Simulation summary

C20H16O2 (space group P-1) by r²SCAN+rVV10 shifted to the HSE06 gap → refractive index at 48° from [001] at a wavelength of 589 nm 1.71, index of refraction at 589 nm along a principal axis tilted 10° from b 2.05, refractive index at 42° from [001] at a wavelength of 589 nm 2.23
LiTl2VBr6 (space group P-1) by r²SCAN+U+rVV10 shifted to the HSE06 gap → n(589 nm) at 39° from the a axis 2.11, index of refraction at 589 nm along a principal axis tilted 44° from b 2.17, refractive index at 49° from [001] at a wavelength of 589 nm 2.20
Cd4PoSe3 (space group Pmm2) by r²SCAN+rVV10 shifted to the HSE06 gap → n (E ∥ a, λ = 589 nm) 2.80, n_b(589 nm) 2.83, refractive index along the c axis at 589 nm 2.84
C22H14N8O14 (space group P-1) by r²SCAN+rVV10 shifted to the HSE06 gap → refractive index at 37° from [001] at a wavelength of 589 nm 1.64, index of refraction at 589 nm along a principal axis tilted 32° from b 2.26, refractive index at 56° from [001] at a wavelength of 589 nm 2.38
K2CrCl3F (space group Immm) by r²SCAN+U shifted to the HSE06 gap → n (E ∥ a, λ = 589 nm) 1.58, n_b(589 nm) 1.78, refractive index along the c axis at 589 nm 1.64
Ba3SiO (space group Imma) by r²SCAN+rVV10 shifted to the HSE06 gap → n (E ∥ a, λ = 589 nm) 2.93, n_b(589 nm) 3.30, refractive index along the c axis at 589 nm 3.71
Li3ScI6 (space group C2) by r²SCAN shifted to the HSE06 gap+SOC → RI at 589 nm (close to the ab-plane normal) 2.17, n(589 nm) at 5° from the a axis 2.19, n_b(589 nm) 2.20
KPb2Cl5 (space group P21/c) by r²SCAN+rVV10 shifted to the HSE06 gap → n_b(589 nm) 2.08, refractive index at 20° from [001] at a wavelength of 589 nm 2.08, n(589 nm) at 20° from the a axis 2.09
K3NaSn2O6 (space group C2/m) by r²SCAN shifted to the HSE06 gap → index of refraction at 589 nm for light polarized perpendicular to the ab-plane 1.79, n_b(589 nm) 1.83, n (E ∥ a, λ = 589 nm) 1.83
CdB12H12 (space group Cc) by r²SCAN+rVV10 shifted to the HSE06 gap → refractive index at 3° from [001] at a wavelength of 589 nm 1.91, n(589 nm) nearly ⊥ bc 1.97, n_b(589 nm) 1.99
NaCa2PbCl8 (space group P2/m) by r²SCAN+rVV10 shifted to the HSE06 gap → n(589 nm) at 17° from the a axis 1.52, n_b(589 nm) 1.67, refractive index at 17° from [001] at a wavelength of 589 nm 1.78
Sr3Te2S (space group I4/mmm) by r²SCAN+rVV10 shifted to the HSE06 gap → index of refraction at 589 nm for light polarized perpendicular to the c-axis 2.41, refractive index along the c axis at 589 nm 2.40
C15H18N2O3 (space group P-1) by r²SCAN+rVV10 shifted to the HSE06 gap → index of refraction at 589 nm along a principal axis tilted 21° from b 1.61, refractive index at 51° from [001] at a wavelength of 589 nm 1.87, refractive index at 44° from [001] at a wavelength of 589 nm 2.01
VF3 (space group C2/c) by r²SCAN+U shifted to the HSE06 gap → n(589 nm) nearly ⊥ bc 1.59, n_b(589 nm) 1.67, refractive index at 4° from [001] at a wavelength of 589 nm 1.70 [experimental value: VF3 (R-3c): refractive index 1.536 (at 589 nm, in the basal plane)]
C20H16N2 (space group P21) by r²SCAN+rVV10 shifted to the HSE06 gap → n_b(589 nm) 1.85, n(589 nm) at 4° from the a axis 1.94, RI at 589 nm (close to the ab-plane normal) 2.08
TiSn4O10 (space group P-1) by r²SCAN shifted to the HSE06 gap → n(589 nm) at 45° from the a axis 2.03, refractive index n for 589 nm light polarised in a different direction, also at 45° to [100] 2.06, refractive index at 45° from [001] at a wavelength of 589 nm 2.16